First-principles data

Within r²SCAN with HSE06 band edges, the N_O defect in TaScO4 (space group Pnc2) (4c lattice site at (0.34, 0.74, 0.56) in reduced coordinates) (remark: further charges may be stable) is found to have a (3+/2+) charge transition level above the VBM of 1.18 eV and a (3+/2+) charge transition level below the CBM of 4.06 eV.
The Se_Zn defect in ZnMgSe2 (space group Cm) (on the 2a site, fractional coordinates 0.75, 0, 0.25) was studied in DFT-HSE06 (remark: further charges may be stable), where its (2+/1+) charge transition level above the VBM equals 0.31 eV, its (2+/1+) charge transition level below the CBM equals 2.68 eV, its (1+/0) charge transition level above the VBM equals 0.78 eV, its (1+/0) charge transition level below the CBM equals 2.21 eV, its (0/2−) charge transition level above the VBM equals 2.01 eV and its (0/2−) charge transition level below the CBM equals 0.98 eV.
Within r²SCAN with HSE06 band edges, the Al_Zr defect in CaZrS3O12 (space group R3c) is found to have a (0/1−) charge transition level above the VBM of 2.07 eV and a (0/1−) charge transition level below the CBM of 3.83 eV.
Nb on Sn's site in amorphous SnO2 (mean over sites) was studied in DFT-HSE06 (remark: this method failed its lab check; a learned potential made the glass; only 1 of 6 sites gave a value), where its (1+/0) charge transition level above the VBM equals 2.92 eV, its (1+/0) charge transition level below the CBM equals -0.55 eV, its (0/1−) charge transition level above the VBM equals 2.67 eV, its (0/1−) charge transition level below the CBM equals -0.30 eV, its (1+/1−) charge transition level above the VBM equals 2.80 eV and its (1+/1−) charge transition level below the CBM equals -0.42 eV.
The Ge_i defect in TiGeO4 (space group P2_1/c) was studied in DFT-HSE06, where its (4+/3+) charge transition level above the VBM equals 2.96 eV, its (4+/3+) charge transition level below the CBM equals 0.26 eV, its (3+/2+) charge transition level above the VBM equals 3.21 eV and its (3+/2+) charge transition level below the CBM equals 0.01 eV.
The P_Ge defect in orthorhombic Ru2Ge3 (on the 8d position, fractional coordinates 0.07, 0.22, 0.96) was studied in DFT-HSE06, where its (1+/0) charge transition level above the VBM equals 0.87 eV and its (1+/0) charge transition level below the CBM equals 0.00 eV.
The Li_Sr defect in NbGaSr2O6 (space group I4/m) was studied in r²SCAN with HSE06 band edges (remark: further charges may be stable), where its (0/1−) charge transition level above the VBM equals 0.68 eV and its (0/1−) charge transition level below the CBM equals 4.28 eV.
Within r²SCAN+rVV10 with HSE06 band edges, the N_Se defect in GaAgSiSe4 (space group I-4) is found to have a (0/1−) charge transition level above the VBM of 0.14 eV and a (0/1−) charge transition level below the CBM of 2.50 eV.
Within DFT-HSE06, the B_Ge defect in GeSi3 (space group P-4m2) is found to have a (0/1−) charge transition level above the VBM of 0.03 eV and a (0/1−) charge transition level below the CBM of 0.90 eV.
Within DFT-HSE06, the Al_Si defect in Ca2GeSiN4 (space group I-4) is found to have a (0/1−) charge transition level above the VBM of 0.62 eV and a (0/1−) charge transition level below the CBM of 4.39 eV.
Within r²SCAN with HSE06 band edges, the Cl_O defect in SrSnP2O8 (space group C2/c) (8f (0.05, 0.28, 0.1)) is found to have a (1+/1−) charge transition level above the VBM of 4.33 eV and a (1+/1−) charge transition level below the CBM of 1.49 eV.
The Ru_Nb defect in ferroelectric NbLiO3 was studied in r²SCAN with HSE06 band edges, where its (1+/0) charge transition level above the VBM equals 1.71 eV, its (1+/0) charge transition level below the CBM equals 3.32 eV, its (0/1−) charge transition level above the VBM equals 3.19 eV and its (0/1−) charge transition level below the CBM equals 1.84 eV.